At the DFT-r2SCAN level, orthorhombic Y3NbO7 [Cmcm] shows a conventional cell volume of 574.0 Å³ and a number of formula units Z of 4.

At the DFT-r2SCAN level, Ca2CO4 [Pnma] shows a volume of the conventional unit cell of 340.4 Å³ and a number of formula units Z of 4.

According to PET-OMat-S (machine-learned potential), monoclinic Ni3AuCu2Sn2 [Pm] has a cell volume (Z = 1) of 115.4 Å³.

At the HSE06+D3(BJ) level, orthorhombic Tl4O4ClFI2 [Fmm2] shows a conventional cell volume (48 atoms) of 1041 Å³.

According to DFT-HSE06, rhombohedral TiSnO3 [R-3] has a unit cell volume (hexagonal axes, 30 atoms) of 513.0 Å³ and a volume per atom of 17.10 Å³.

At the r²SCAN+rVV10 level, La6Ge3Se14 [P3] shows a cell volume V (Z = 1) of 614.3 Å³.

At the DFT-r2SCAN level, monoclinic VSi2O6 [C2/c] shows a volume of the conventional unit cell of 409.0 Å³ and a number of formula units Z of 4.

According to DFT-PBEsol, monoclinic AgBi2S3F [P2_1/m] has a cell volume of 291.8 Å³, a number of formula units Z of 2 and a volume per atom of 20.84 Å³.